* Ba2B10O17 (space group P-1): DFT (r2SCAN) total spin moment 0.00 μB/formula unit
* LaNb6S8 (space group R-3): DFT-PBE total spin moment 0.00 μB/formula unit
* Sr2AgP (space group R-3m): DFT (r2SCAN) total magnetic moment 0.00 μB per formula unit
* Co4PdRu3 (space group P-6m2): DFT (LDA) (remark: not the ground state) magnetic moment 5.13 μB per formula unit
* Cs2MnO3 (space group C2/m): DFT (r2SCAN) net moment per formula unit 0.00 μB
* Ag2MnSiS4 (space group I-42m): DFT-PBEsol (remark: other calculations of this phase find no net moment) total spin moment 5.00 μB/formula unit
* Co3CuInBi (space group P3m1): DFT (LDA) (remark: doubtful: the smearing may have much effect on the result) magnetic moment 0.18 μB per formula unit
* alpha-cristobalite GeO2 (space group P4_12_12): DFT (r2SCAN) net moment per formula unit 0.00 μB
* CuCr2S4 (space group I4_1/amd): DFT-PBEsol (remark: another spin order may be lower) total spin moment per formula unit 5.03 μB
* CaAu2Ge2 (space group P4/nmm): DFT (r2SCAN) magnetic moment per formula unit 0.00 μB
* Ba3MoS6 (space group P2_1/c): DFT (r2SCAN) net magnetic moment per f.u. 0.00 μ_B
* EuRuRhP2 (space group I-4m2): DFT (r2SCAN) net magnetic moment 7.07 μB/formula unit
* UPuFeRu (space group F-43m): DFT (r2SCAN) magnetic moment per formula unit 2.6 μB
* Sr3MoTe5 (space group I4/mcm): DFT (r2SCAN) (remark: the magnetic order is undecided) magnetic moment per formula unit 0.00 μB
* Cs2NbF6 (space group P-3m1): DFT (r2SCAN) (remark: the magnetic order is undecided) net magnetisation 0.00 μB per formula unit
* Ca2Fe6AlTi6TaO24 (space group R-3): r2SCAN+U (remark: the magnetic order is undecided) net magnetic moment 24.0 μB per formula unit